r2SCAN predicts that Ni-alloyed Au3In (Ni site fraction 4/18 on the Au sublattice) has a relative volume change upon formation from the pure elements of -7.48 %, a heat of formation (ΔH_form) of -0.1023 eV/atom and an energy above competing phases of 0.039 eV/atom.
r2SCAN predicts that Ag9In4 with 7 of 36 Ag atoms replaced by Au and 3 of 16 In atoms by Sb (remark: it fails the test of stability) has a relative volume change upon formation from the pure elements of -5.84 %, a heat of formation (ΔH_form) of -0.0600 eV/atom and an energy above competing phases of 0.061 eV/atom.
r2SCAN gives stoichiometric Ag9In4 a relative volume change upon formation from the pure elements of -6.21 %, a heat of formation (ΔH_form) of -70.3 kJ/mol and an energy above competing phases of -18.3 kJ/mol.
r2SCAN predicts that PdSn3 with 4 of 8 Pd atoms replaced by Pt and 12 of 24 Sn atoms by Pb has a relative volume change upon formation from the pure elements of -4.37 %, a heat of formation (ΔH_form) of -0.275 eV/atom and an energy above competing phases of 0.065 eV/atom.